Calculated properties

CsClF6 (R-3m, No. 166); r²SCAN; shear modulus 5.6 GPa; Young's modulus 14.8 GPa; Poisson ratio 0.31; density 3.27 g/cm³; hydrostatic bulk modulus 13.2 GPa; universal anisotropy index 2.2
NaInSnO4 (Pmc2_1, No. 26); r2SCAN+rVV10; shear modulus 66 GPa; Young's modulus 168 GPa
Ag2HgSnTe3S (Cm, No. 8); r2SCAN+rVV10; shear modulus 12.6 GPa; Young's modulus 34.3 GPa; Poisson ratio 0.36; density 6.44 g/cm³; hydrostatic bulk modulus 39.7 GPa; universal anisotropy index 1.2
Hf2Mn4Zn3C3 (C2/c, No. 15); r²SCAN; shear modulus 108 GPa; Young's modulus 247 GPa